DFT results

Compound; Space group; Method; Result
SnTl4S3; P4/ncc; r²SCAN+rVV10; "m_e* (DOS) 0.35 m₀; CB effective density of states at 300 K 5.2e+18 per cm³; splitting between the lowest and second-lowest conduction bands 0.00 eV; effective hole mass 0.52 m₀; hole density-of-states effective mass 0.56 m₀; valence-band effective DOS at 300 K 1e+19 per cm³"
Ti2CsCl7; P2/c; r²SCAN+U+rVV10; "m_e* (DOS) 7.3 m₀; CB effective density of states at 300 K 4.9e+20 per cm³; CB1–CB2 separation within the CBM spin channel 0.00 eV; hole density-of-states effective mass 21 m₀; valence-band effective DOS at 300 K 2.4e+21 per cm³; spacing between the uppermost valence band and the next one of like spin 0.00 eV"
GdNaAs2O7; C2; DFT-r2SCAN; "m_e* (DOS) 0.35 m₀; CB effective density of states at 300 K 5.1e+18 per cm³; CB1–CB2 separation within the CBM spin channel 0.88 eV; energy separation to the opposite-spin conduction band minimum 0.05 eV; effective hole mass 5.4 m₀; hole density-of-states effective mass 4.0 m₀"
KRb2CsI4; P2/m; r²SCAN+rVV10; "m_e* (DOS) 0.35 m₀; CB effective density of states at 300 K 5.1e+18 per cm³; splitting between the lowest and second-lowest conduction bands 0.50 eV; effective hole mass 2.5 m₀; hole density-of-states effective mass 4.4 m₀; valence-band effective DOS at 300 K 2.3e+20 per cm³"
InMgRbAs2; C2/m; r²SCAN+rVV10; "m_e* (DOS) 0.17 m₀; CB effective density of states at 300 K 1.8e+18 per cm³; splitting between the lowest and second-lowest conduction bands 1.11 eV; effective hole mass 0.89 m₀; hole density-of-states effective mass 2.9 m₀; valence-band effective DOS at 300 K 1.2e+20 per cm³"
TaKCs2Po4; I-42m; r²SCAN+rVV10; "m_e* (DOS) 0.84 m₀; CB effective density of states at 300 K 1.9e+19 per cm³; splitting between the lowest and second-lowest conduction bands 0.06 eV; effective hole mass 0.85 m₀; hole density-of-states effective mass 1.4 m₀; valence-band effective DOS at 300 K 4.2e+19 per cm³"
CuAg2F4; C2/m; DFT-r2SCAN; "m_e* (DOS) 0.50 m₀; CB effective density of states at 300 K 8.9e+18 per cm³; CB1–CB2 separation within the CBM spin channel 0.44 eV; effective hole mass 2.6 m₀; hole density-of-states effective mass 7.0 m₀; valence-band effective DOS at 300 K 4.7e+20 per cm³"
TiInBa2S5; Cmc2_1; r²SCAN+rVV10; "m_e* (DOS) 12 m₀; CB effective density of states at 300 K 1e+21 per cm³; CB1–CB2 separation within the CBM spin channel 0.02 eV; effective hole mass 7.0 m₀; hole density-of-states effective mass 12 m₀; valence-band effective DOS at 300 K 1e+21 per cm³"
K2NiZr2F12·6H2O; P2_1/c; r²SCAN+U; "m_e* (DOS) 9.6 m₀; CB effective density of states at 300 K 7.4e+20 per cm³; CB1–CB2 separation within the CBM spin channel 0.00 eV; energy separation to the opposite-spin conduction band minimum 0.48 eV; effective hole mass 17 m₀; hole density-of-states effective mass 9.6 m₀"
Ti3La2O9; P2_1; DFT-r2SCAN; "m_e* (DOS) 7.1 m₀; CB effective density of states at 300 K 4.8e+20 per cm³; splitting between the lowest and second-lowest conduction bands 0.27 eV; effective hole mass 9.2 m₀; hole density-of-states effective mass 9.5 m₀; valence-band effective DOS at 300 K 7.3e+20 per cm³"
K3VS4; Pnma; r²SCAN+rVV10; "m_e* (DOS) 3.1 m₀; CB effective density of states at 300 K 1.4e+20 per cm³; splitting between the lowest and second-lowest conduction bands 0.00 eV; effective hole mass 2.3 m₀; hole density-of-states effective mass 2.1 m₀; valence-band effective DOS at 300 K 7.7e+19 per cm³"
CaMgSi2O6; C2/c; DFT-r2SCAN; "m_e* (DOS) 0.49 m₀; CB effective density of states at 300 K 8.5e+18 per cm³; splitting between the lowest and second-lowest conduction bands 2.30 eV; effective hole mass 6.7 m₀; hole density-of-states effective mass 9.1 m₀; valence-band effective DOS at 300 K 6.9e+20 per cm³"
indium beta-alumina (Al11InO17); -; DFT-r2SCAN; "m_e* (DOS) 4.1 m₀; CB effective density of states at 300 K 2.1e+20 per cm³; splitting between the lowest and second-lowest conduction bands 0.00 eV; effective hole mass 4.6 m₀; hole density-of-states effective mass 8.1 m₀; valence-band effective DOS at 300 K 5.8e+20 per cm³"
Sn3AmI8; P3m1; r²SCAN+rVV10; "m_e* (DOS) 0.44 m₀; CB effective density of states at 300 K 7.4e+18 per cm³; CB1–CB2 separation within the CBM spin channel 0.04 eV; energy separation to the opposite-spin conduction band minimum 0.00 eV; effective hole mass 2.9 m₀; hole density-of-states effective mass 1.9 m₀"
C12H8Br2O; Ccc2; r²SCAN+rVV10; "m_e* (DOS) 2.8 m₀; CB effective density of states at 300 K 1.2e+20 per cm³; splitting between the lowest and second-lowest conduction bands 0.42 eV; effective hole mass 3.1 m₀; hole density-of-states effective mass 6.9 m₀; valence-band effective DOS at 300 K 4.5e+20 per cm³"
BaHTe; R3m; r²SCAN+rVV10; "m_e* (DOS) 1.5 m₀; CB effective density of states at 300 K 4.5e+19 per cm³; splitting between the lowest and second-lowest conduction bands 1.20 eV; effective hole mass 0.73 m₀; hole density-of-states effective mass 1.1 m₀; valence-band effective DOS at 300 K 3e+19 per cm³"
CdHgBr4; P-4m2; r²SCAN+rVV10; "m_e* (DOS) 0.32 m₀; CB effective density of states at 300 K 4.5e+18 per cm³; splitting between the lowest and second-lowest conduction bands 1.68 eV; effective hole mass 1.7 m₀; hole density-of-states effective mass 2.7 m₀; valence-band effective DOS at 300 K 1.1e+20 per cm³"
Yb2KF7; Cmmm; DFT-r2SCAN; "m_e* (DOS) 25 m₀; CB effective density of states at 300 K 3.1e+21 per cm³; CB1–CB2 separation within the CBM spin channel 0.00 eV; energy separation to the opposite-spin conduction band minimum 4.58 eV; effective hole mass 16 m₀; hole density-of-states effective mass 7.4 m₀"
CuCd2InS4; I-42m; DFT-r2SCAN; "m_e* (DOS) 0.12 m₀; CB effective density of states at 300 K 1e+18 per cm³; splitting between the lowest and second-lowest conduction bands 2.06 eV; effective hole mass 1.3 m₀; hole density-of-states effective mass 1.6 m₀; valence-band effective DOS at 300 K 5.3e+19 per cm³"
Co4TeO8; P-1; r²SCAN+U; "m_e* (DOS) 2.8 m₀; CB effective density of states at 300 K 1.2e+20 per cm³; CB1–CB2 separation within the CBM spin channel 0.03 eV; energy separation to the opposite-spin conduction band minimum 0.26 eV; effective hole mass 2.8 m₀; hole density-of-states effective mass 2.5 m₀"
ScAgTe2; R3m; r²SCAN+rVV10; "m_e* (DOS) 1.8 m₀; CB effective density of states at 300 K 6.1e+19 per cm³; splitting between the lowest and second-lowest conduction bands 1.27 eV; effective hole mass 0.33 m₀; hole density-of-states effective mass 0.60 m₀; valence-band effective DOS at 300 K 1.2e+19 per cm³"
C4H14F2N2O10P2U2; P-1; r²SCAN+rVV10; "m_e* (DOS) 30 m₀; CB effective density of states at 300 K 4.2e+21 per cm³; splitting between the lowest and second-lowest conduction bands 0.08 eV; effective hole mass 12 m₀; in-plane hole mass 9.1 m₀; hole density-of-states effective mass 12 m₀"
VCuCs2Se4; Fddd; r²SCAN+rVV10; "m_e* (DOS) 3.5 m₀; CB effective density of states at 300 K 1.7e+20 per cm³; splitting between the lowest and second-lowest conduction bands 0.00 eV; effective hole mass 1.9 m₀; hole density-of-states effective mass 5.6 m₀; valence-band effective DOS at 300 K 3.3e+20 per cm³"
Na2TlVCl6; P1; r²SCAN+U+rVV10; "m_e* (DOS) 4.3 m₀; CB effective density of states at 300 K 2.2e+20 per cm³; CB1–CB2 separation within the CBM spin channel 1.34 eV; energy separation to the opposite-spin conduction band minimum 1.20 eV; effective hole mass 3.0 m₀; hole density-of-states effective mass 2.4 m₀"
TiFr2Te3O12; R-3m; DFT-r2SCAN; "m_e* (DOS) 0.51 m₀; CB effective density of states at 300 K 9.1e+18 per cm³; splitting between the lowest and second-lowest conduction bands 1.71 eV; effective hole mass 2.9 m₀; hole density-of-states effective mass 7.8 m₀; valence-band effective DOS at 300 K 5.4e+20 per cm³"
Cu6OF11; P1; DFT-r2SCAN; "m_e* (DOS) 3.9 m₀; CB effective density of states at 300 K 1.9e+20 per cm³; CB1–CB2 separation within the CBM spin channel 0.35 eV; effective hole mass 7.0 m₀; hole density-of-states effective mass 5.7 m₀; valence-band effective DOS at 300 K 3.4e+20 per cm³"
Pt3Nb2S8; Pbam; DFT-r2SCAN; "m_e* (DOS) 1.2 m₀; CB effective density of states at 300 K 3.4e+19 per cm³; splitting between the lowest and second-lowest conduction bands 0.00 eV; effective hole mass 1.3 m₀; hole density-of-states effective mass 2.0 m₀; valence-band effective DOS at 300 K 7.3e+19 per cm³"
U3SrCs2Se8; R3m; r²SCAN+rVV10; "m_e* (DOS) 5.1 m₀; CB effective density of states at 300 K 2.9e+20 per cm³; CB1–CB2 separation within the CBM spin channel 0.04 eV; energy separation to the opposite-spin conduction band minimum 1.12 eV; effective hole mass 9.7 m₀; hole density-of-states effective mass 6.7 m₀"
Li3FeF6; Pna21; r²SCAN+U; "m_e* (DOS) 30 m₀; CB effective density of states at 300 K 4.2e+21 per cm³; CB1–CB2 separation within the CBM spin channel 0.00 eV; energy separation to the opposite-spin conduction band minimum 3.93 eV; effective hole mass 26 m₀; hole density-of-states effective mass 14 m₀"
AcIO5; C2/c; DFT-r2SCAN; "m_e* (DOS) 0.58 m₀; CB effective density of states at 300 K 1.1e+19 per cm³; splitting between the lowest and second-lowest conduction bands 1.76 eV; effective hole mass 4.8 m₀; hole density-of-states effective mass 4.9 m₀; valence-band effective DOS at 300 K 2.7e+20 per cm³"
MoBaAsO6; P312; r²SCAN+U; "m_e* (DOS) 11 m₀; CB effective density of states at 300 K 8.6e+20 per cm³; CB1–CB2 separation within the CBM spin channel 0.08 eV; effective hole mass 4.1 m₀; hole density-of-states effective mass 4.8 m₀; valence-band effective DOS at 300 K 2.6e+20 per cm³"
VK2PN4; I-4; DFT-r2SCAN; "m_e* (DOS) 6.7 m₀; CB effective density of states at 300 K 4.3e+20 per cm³; splitting between the lowest and second-lowest conduction bands 0.46 eV; effective hole mass 1.0 m₀; hole density-of-states effective mass 2.0 m₀; valence-band effective DOS at 300 K 7.1e+19 per cm³"